Formula, Space group, System, Theory, Result
CNRuTi, "P4/mmm, No. 123", lattice fixed to that of TiHfCN, GGA-PBEsol, mean distance to the nearest neighbour 2.198 Å; mean distance from the Ru site to its 6 nearest neighbours 2.207 Å
AlB2N3, "I-4m2, No. 119", +0.5% (100) biaxial strain, GGA-PBEsol, "energy relative to the unstrained cell 0.839 meV/atom; mean in-plane stress, positive in tension 3.809 GPa"